Within HSE, rhombohedral Ga4 P4 S1 Zn1 (space group R3m) (remark: doubtful: it includes the strain energy of another functional's geometry) is found to have a formation energy per atom of -0.60 eV atom⁻¹.
Within r²SCAN, triclinic F3 Ge3 O4 P1 (space group P1) is found to have a largest electro-optic tensor element rij of 4.99 pm/V, a max. electro-optic FOM (n³r) of 24.6 pm/V and a maximum electro-optic figure of merit n³r/ε (ε along the field) of 3.06 pm/V.
Within PET-MAD-S 1.6 (machine-learned potential), rhombohedral Be3 Cd1 Se2 Te2 (space group R3m) is found to have a V/N of 22.7 A^3/atom.
Within r²SCAN, tetragonal Ga1 In8 La2 (space group P4/mmm) is found to have a bulk resistivity times mean free path along the axis where the product is largest of 18.0 ×10⁻¹⁶ Ω m².